interface of In<sub>0.25</sub>Al<sub>0.5</sub>Ga<sub>0.25</sub>N with AlN on a (0001) GaN substrate
functional: HSE06 + spin-orbit coupling
electron barrier from the first layer into the second: 1.57 eV
computed first layer's gap: 2.93 eV
computed second layer's gap: 5.08 eV